With PET-MAD-S 1.6 (machine-learned potential), we obtain for HfN (hafnium mononitride) in F-43m a volume of the unit cell of 117.2 Å³ and a number of formula units Z of 4. Calculations on UAgSb2 in P4/nmm with BEEF-vdW yield a volume of the unit cell (Z = 2) of 200.8 Å³ and a volume per atom of 25.09 Å³. Calculations on L12 YPt3 with PET-OMAD-S (machine-learned potential) yield a volume of the unit cell of 66.93 Å³ and a number of atoms in the cell of 4. Calculations on Hf2SnSiO8 in Cmm2 with DFT (PBE) yield a volume of the unit cell of 274.1 Å³ and a number of formula units Z of 2. With DFT (PBEsol), we obtain for Bi4TeS2 in R3m a volume of the unit cell (hexagonal axes, Z = 3) of 614.7 Å³. With r2SCAN+SOC, we obtain for MgPb3Sn2Te6 in P3m1 a volume of the unit cell of 390.5 Å³, a number of formula units Z of 1 and a volume per atom of 32.54 Å³. With DFT (PBEsol), we obtain for Ti2Au2AlIn in Amm2 a volume of the unit cell (12 atoms) of 204.4 Å³ and a volume per atom of 17.03 Å³. Calculations on Pt7In in Fm-3m with hybrid DFT (HSE06) yield a volume of the unit cell of 499.0 Å³, a number of formula units Z of 4 and a volume per atom of 15.60 Å³. With DFT (r2SCAN), we obtain for GaAlP2 in Cm a volume of the unit cell of 489.3 Å³ and a number of formula units Z of 6. With BLYP, we obtain for Ca3GeO5 in P-43m a volume of the unit cell (9 atoms) of 136.0 Å³. With DFT (r2SCAN), we obtain for LaGa2 in P6/mmm a volume of the unit cell (Z = 1) of 71.76 Å³ and a volume per atom of 23.92 Å³. With LAK, we obtain for HfTiP in P-62m a volume of the unit cell of 147.1 Å³, a number of formula units Z of 3 and a volume per atom of 16.34 Å³. Calculations on CsSn2Br5 in I4/mcm with CHGNet 0.3.0 (machine-learned potential) yield a volume of the unit cell (32 atoms) of 1232 Å³. With hybrid DFT (HSE06), we obtain for RbInSe2 (rubidium indium diselenide) in C2/m a volume of the unit cell of 230.9 Å³, a number of formula units Z of 2 and a volume per atom of 28.86 Å³. Calculations on HfVSiGe in Pmm2 with DFT (PBE) yield a volume of the unit cell (8 atoms) of 128.3 Å³ and a volume per atom of 16.04 Å³. With DFT (r2SCAN), we obtain for Zr3Ag in Imm2 a volume of the unit cell (8 atoms) of 173.2 Å³. With r2SCAN+SOC, we obtain for CsBr2 in C2/m a volume of the unit cell of 563.3 Å³ and a number of atoms in the cell of 12. With PBE+D3(BJ), we obtain for HfZrSnTe6 in P3m1 a volume of the unit cell (Z = 1) of 266.1 Å³. Calculations on Be2ZrN2 in P6_3/mmc with r2SCAN+rVV10 yield a volume of the unit cell of 85.80 Å³ and a number of formula units Z of 2. With DFT (r2SCAN), we obtain for TiTa4W5 in P4/mmm a volume of the unit cell of 166.7 Å³ and a number of atoms in the cell of 10. Calculations on ZnSnPAs in I2_12_12_1 with DFT (r2SCAN) yield a volume of the unit cell of 382.4 Å³ and a number of formula units Z of 4. Calculations on ordered GaAlSb1.5P3.5 in Imm2 with DFT (PBEsol) yield a volume of the unit cell (28 atoms) of 643.4 Å³ and a volume per atom of 22.98 Å³. Calculations on ScTa3Ag4 in I4mm with DFT (r2SCAN) yield a volume of the unit cell of 286.6 Å³, a number of formula units Z of 2 and a volume per atom of 17.91 Å³. With DFT (r2SCAN), we obtain for Sr9Ca17CdO27 in R3m a volume of the unit cell (hexagonal axes, 162 atoms) of 2402 Å³. Calculations on Ag2Sn in Cmcm with PET-OMAD-S (machine-learned potential) (remark: doubtful: it relaxed to a cell whose proportions differ from the given one's by over 8%) yield a volume of the unit cell (Z = 4) of 228.6 Å³. With DFT (r2SCAN), we obtain for Ge2Si5C in Amm2 a volume of the unit cell (Z = 2) of 290.7 Å³ and a volume per atom of 18.17 Å³. Calculations on CuInTe2 in I-42d with WC yield a volume of the unit cell of 485.6 Å³ and a number of atoms in the cell of 16. Calculations on PdNi3Ge4 in P2_1/m with DFT (PBE) yield a volume of the unit cell of 231.7 Å³ and a number of atoms in the cell of 16. Calculations on Ti4Mo2CN in P-3m1 with DFT (r2SCAN) yield a volume of the unit cell of 106.6 Å³, a number of atoms in the cell of 8 and a volume per atom of 13.32 Å³. With r2SCAN+rVV10, we obtain for FeCl2 in P21/c a volume of the unit cell of 126.1 Å³, a number of atoms in the cell of 6 and a volume per atom of 21.02 Å³. With r2SCAN+rVV10, we obtain for Mo2Sn3S6Se4 in P3m1 a volume of the unit cell of 332.3 Å³, a number of atoms in the cell of 15 and a volume per atom of 22.16 Å³. Calculations on SnHfO3 in R-3 with DFT-LDA yield a volume of the unit cell (hexagonal axes) of 473.9 Å³, a number of formula units Z of 6 and a volume per atom of 15.80 Å³.